DFT results

Q: What does r²SCAN give for tetragonal Sc₅C₂ (space group I4₁/a, No. 88)?
A: The crystal density is 3.15 g cm⁻³, the decomposition energy ΔE_d (compound minus competing phases) is 17 meV per atom, the atomization energy per atom is 5.53 eV atom⁻¹ and the electronic DOS g(E_F) is 0.72 per eV per atom.

Task: estimate the r²SCAN+rVV10 result for a vertical MoₓW₁₋ₓSe₂ (x = 0.75)/ZrSe₂ heterostructure of monolayers.
Answer: binding energy per unit area 15.8 meV Å⁻², vertical distance between the layers 3.46 angstrom and interfacial dipole shift -0.0967 eV

Task: estimate the AFQMC result for 3C-carborundum (space group F-43m, No. 216).
Answer: atomization energy per atom 6.468 eV atom⁻¹
Experiment gives it a cohesive energy of 6.34 eV per atom (β (cubic)).

Q: What does r²SCAN give for monoclinic Cr₂Mo₂V₃ (space group C2/m, No. 12)?
A: The Drude plasma frequency is 4.81 eV, the v_F,rms is 4.17 ×10⁵ m/s, the bulk resistivity × electron mean free path is 9.76 ×10⁻¹⁶ Ω m², the minimum plasma frequency is 3.84 eV, the largest principal value of ω_p is 5.81 eV and the ρ_0λ along the best axis is 6.82 ×10⁻¹⁶ Ω m².

Q: What does r²SCAN give for orthorhombic BaSiN₂ (space group Cmce, No. 64)?
A: The crystal density is 5.27 g cm⁻³, the decomposition energy ΔE_d (compound minus competing phases) is -133 meV per atom and the atomization energy per atom is 5.44 eV atom⁻¹.

Task: estimate the r²SCAN+rVV10 result for orthorhombic La₃Sb₂As (space group Immm, No. 71).
Answer: ρλ figure of merit along the worst transport axis 273 ×10⁻¹⁶ Ω m²

Q: What does r²SCAN give for tetragonal AuPt₂Y (space group I4/mmm, No. 139)?
A: The mean atomic volume is 18.1 Å^3/atom.

Task: estimate the r²SCAN+U result for monoclinic Fe₂CuBa₂F₁₄ (space group C2/c, No. 15).
Answer: total magnetic moment per atom 0.37 Bohr magnetons per atom

Task: estimate the GGA-PBEsol result for In5AlSb6 (space group R3).
Answer: mean atomic volume 33.6 Å^3/atom

Q: What does HSE06 + SOC give for holes in LaYS2F2 (space group P4mm)?
A: The thermopower at 900 K for a doping level of 1e+18 cm⁻³ is 728 μV/K, the thermopower at 900 K for a doping level of 1e+19 cm⁻³ is 530 μV/K, the thermopower at 900 K for a doping level of 1e+20 cm⁻³ is 338 μV/K and the thermopower at 900 K for a doping level of 1e+21 cm⁻³ is 171 μV/K.

Task: estimate the r²SCAN result for monoclinic YLiO₂ (space group P2₁/c, No. 14) (at 300 K).
Answer: cubic anharmonic force as a percentage of the harmonic force at classical thermal displacements 16, four-phonon percentage of the total scattering rate of heat-carrying phonons 4 and percentage contribution of tunneling to thermal conductivity 7

Q: What does vdW-DF give for orthorhombic CuIr₆Ti₅ (space group Immm, No. 71)?
A: The calculated band gap E_g is 0.00 eV.

Q: What does r²SCAN+rVV10 give for monoclinic Tl₂K₃CsBr₆ (space group C2/m, No. 12)?
A: The splitting of the top two valence bands is 0.03 eV.

Task: estimate the MEAM (force field) result for tetragonal Co₃Fe₄ (space group I4/mmm, No. 139).
Answer: Hill-averaged shear modulus G_H 84.50 GPa, VRH Young's modulus 223.4 GPa, C11 252.2 GPa, C12 189.4 GPa, C13 186.1 GPa and C33 255.7 GPa

Q: What does Boltzmann equation in r²SCAN+U give for MgNi2O3 (space group Immm) (remark: without scattering by spins)?
A: The lattice thermal conductivity anisotropy κ_max/κ_min at 300 K (r2SCAN+U, BTE) is 1.17, the smallest principal value of the lattice thermal conductivity tensor at 300 K from the Boltzmann transport equation with r²SCAN+U is 32.53 W/(m K) and the mean phonon thermal conductivity κ_ph at 300 K calculated using r2SCAN with a Hubbard U correction is 35.23 W/(m K).

Q: What does vdW-DF2 give for hexagonal PF₅ (pentafluorophosphorane) (space group P6₃/mmc, No. 194)?
A: The mean atomic volume is 12.3 Å^3/atom.

Task: estimate the r²SCAN+rVV10 result for PtF5 (space group C2/c).
Answer: mean Pt spin magnetic moment including the spin polarization it induces 1 Bohr magnetons

Task: estimate the r²SCAN result for Tl2AgGaF6 (space group Fm-3m).
Answer: shortest Ga–F distance 1.90 angstrom, shortest Ag–F distance 2.40 angstrom and shortest Tl–F distance 3.05 angstrom

Q: What does HSE give for rhombohedral Al₆Ge₅(0001) surface (space group R-3c, No. 167) (top layer Ge, then 3 Al, from the bulk band edges)?
A: The E_vac − E_VBM is 5.12 eV.

Task: estimate the PBEsol+DMFT result for tetragonal Co₂FeSb (space group I4/mmm, No. 139) (-1.5% biaxial strain in the (001) plane, other dimensions held).
Answer: long-time d-shell moment in the paramagnet (maximum over sites) 2.315 Bohr magnetons and largest instantaneous d-shell magnetic moment 2.564 Bohr magnetons

Task: estimate the r²SCAN result for orthorhombic AlBNSb (space group Pmm2, No. 25).
Answer: calculated band gap E_g 0.00 eV

Task: estimate the r²SCAN+rVV10 result for triclinic C₉H₁₄N₂O₂S₂ (space group P-1, No. 2).
Answer: elastic stiffness constant C45 0.6 GPa, elastic stiffness constant C46 0.5 GPa and elastic stiffness constant C56 -0.5 GPa

Task: estimate the r²SCAN result for cubic PdBiF₆ (space group Fm-3m, No. 225).
Answer: average QTAIM atomic volume of Bi 16.8 Å³, average QTAIM atomic volume of Pd 12.6 Å³ and average QTAIM atomic volume of F 16.6 Å³

Q: What does r²SCAN+rVV10 give for orthorhombic InCuTeS(101) surface (space group I2₁2₁2₁, No. 24) (top layer Cu, then Te, from the bulk band edges)?
A: The E_vac − E_VBM is 4.86 eV.